Crystal & Space group & Functional & Remark & Result \\
\hline
RbTlZn2P2 & P-3m1 & HSE & - & conventional cell volume (6 atoms) 152.0 Å³ \\
ZrV$_4$Mo$_5$ & No. 123 & r²SCAN & - & conventional cell volume 151.2 Å³; number of atoms in the cell 10 \\
BaCN$_2$ & No. 166 & HSE & - & conventional cell volume (hexagonal axes, 12 atoms) 245.1 Å³ \\
SrBr$_2$ & No. 58 & r2SCAN+rVV10 & - & conventional cell volume (6 atoms) 222.4 Å³; volume per atom 37.06 Å³ \\
SrIrGe$_3$ & No. 107 & DFT-LDA & - & conventional cell volume 196.3 Å³; number of atoms in the cell 10 \\
SrTe$_2$ & No. 140 & r²SCAN & - & conventional cell volume 423.5 Å³; number of atoms in the cell 12; volume per atom 35.29 Å³ \\
GaPBr$_4$Cl$_4$ & No. 82 & r2SCAN+D4 & - & conventional cell volume (Z = 2) 644.6 Å³ \\
SrCl2 & Pnnm & GGA-PBEsol & doubtful & conventional cell volume 195.0 Å³; number of atoms in the cell 6; volume per atom 32.50 Å³ \\